Simulation summary

crystal, space group, theory, result
Fe1 O4 Sr2, Cmce, r2SCAN+U, unit-cell volume 370.7 Å³; number of atoms in the cell 28
Cd2 Cs3 Hg1 Se9 Y3, Cmcm, r2SCAN+rVV10, unit-cell volume (Z = 4) 2232 Å³
Ag2 Mg1 Sr3, P4/mmm, HISS, unit-cell volume (Z = 1) 201.3 Å³
Pb2Sc8N7, P63/mmc, r2SCAN+rVV10, unit-cell volume 477.7 Å³; number of atoms in the cell 34
full-Heusler Ni2HfSn, -, revPBE+D3, unit-cell volume 237.8 Å³; number of atoms in the cell 16
Cu1 Hf1 Pd1 Si2, I-4m2, r2SCAN-L, unit-cell volume (Z = 2) 149.1 Å³
Al3P2As, P3m1, DFT-LDA, unit-cell volume (Z = 1) 125.0 Å³; volume per atom 20.83 Å³
As1 Nb2 P5 Ta2 V2, Cm, r2SCAN meta-GGA, unit-cell volume 366.8 Å³; number of formula units Z 2
Au1 O2 Y1, R-3m, r2SCAN+D3(BJ), unit-cell volume (hexagonal axes) 195.9 Å³; number of atoms in the cell 12
Cd3 S3 Se1 Sn1, P4/mmm, DFT (PBEsol), unit-cell volume (8 atoms) 170.0 Å³; volume per atom 21.25 Å³
Pb3 Si1, P-4m2, DFT-LDA, unit-cell volume 135.1 Å³; number of formula units Z 1
zircon-type LuVO4, -, r2SCAN+rVV10, unit-cell volume (24 atoms) 303.2 Å³
Sr1 Tl5, P-62m, r2SCAN meta-GGA, unit-cell volume (6 atoms) 184.9 Å³
Al1 Bi2 In3 Sb2, Cm, DFT-LDA, unit-cell volume 537.8 Å³; number of atoms in the cell 16
ordered Sn0.5Si4.5C, Cm, DFT (PBEsol), unit-cell volume (24 atoms) 412.3 Å³
Ag1 Ni1 Pt2, R-3m, EAM (force field), unit-cell volume (hexagonal axes) 169.4 Å³; number of atoms in the cell 12; volume per atom 14.12 Å³